First-principles data

ScZr3C [Pm-3m] by r2SCAN → lowest zone-center optical phonon frequency (negative if imaginary) 130.8 1/cm, average linear CTE at 300 K 5.394 ×10⁻⁶ K⁻¹, Grüneisen parameter at 300 K 1.018, Cp at 300 K 116.00 J/(mol K), entropy (298.15 K) 153.60 J/(mol K)
cubic RhIrAl2 [Fm-3m] by PET-OMAD-S (machine-learned potential) → lowest zone-center optical phonon frequency (negative if imaginary) 178.4 1/cm, average linear CTE at 300 K 8.779 ×10⁻⁶ K⁻¹, Grüneisen parameter at 300 K 1.968, Cp at 300 K 90.64 J/(mol K), entropy (298.15 K) 105.84 J/(mol K)
cotunnite (PbCl2) [Pnma], pressurized to 8 GPa by PBEsol → lowest zone-center optical phonon frequency (negative if imaginary) 36.03 1/cm, average linear CTE at 300 K 13.74 ×10⁻⁶ K⁻¹, Grüneisen parameter at 300 K 1.661, Cp at 300 K 72.75 J/(mol K), entropy (298.15 K) 115.59 J/(mol K) [observed: PbCl2 (Pnma) at ambient pressure: linear thermal expansion coefficient 31 10⁻⁶/K (293 to 393 K), heat capacity 18.2 cal/(mol K) (298 K), standard entropy 136.2 J/(mol K) (298 K)]
monoclinic CaAs2 [P21/m] by PBEsol → lowest zone-center optical phonon frequency (negative if imaginary) 70.40 1/cm, average linear CTE at 300 K 12.21 ×10⁻⁶ K⁻¹, Grüneisen parameter at 300 K 0.983, Cp at 300 K 72.06 J/(mol K), entropy (298.15 K) 108.39 J/(mol K)
hexagonal CaMg3 [P63/mmc] by PET-OMAD-S (machine-learned potential) → lowest zone-center optical phonon frequency (negative if imaginary) 73.25 1/cm, average linear CTE at 300 K 25.39 ×10⁻⁶ K⁻¹, CTE perpendicular to c at 300 K 41.06 ×10⁻⁶ K⁻¹, αc at 300 K -5.947 ×10⁻⁶ K⁻¹, Grüneisen parameter at 300 K 1.474, Cp at 300 K 98.40 J/(mol K)
tetragonal ordered In0.2Al0.8Sb [I-4] by r2SCAN → lowest zone-center optical phonon frequency (negative if imaginary) 69.14 1/cm, average linear CTE at 300 K 4.707 ×10⁻⁶ K⁻¹, Grüneisen parameter at 300 K 0.602, Cp at 300 K 46.14 J/(mol K), entropy (298.15 K) 68.68 J/(mol K)
Sc5YN6 [Pmmm] by PBEsol → lowest zone-center optical phonon frequency (negative if imaginary) 128.3 1/cm, average linear CTE at 300 K 8.379 ×10⁻⁶ K⁻¹, Grüneisen parameter at 300 K 1.866, Cp at 300 K 235.4 J/(mol K), entropy (298.15 K) 200.5 J/(mol K)
ZrSe2 [P21/m] by r2SCAN → lowest zone-center optical phonon frequency (negative if imaginary) 89.37 1/cm, average linear CTE at 300 K 10.34 ×10⁻⁶ K⁻¹, Grüneisen parameter at 300 K 1.213, Cp at 300 K 71.97 J/(mol K), entropy (298.15 K) 105.78 J/(mol K)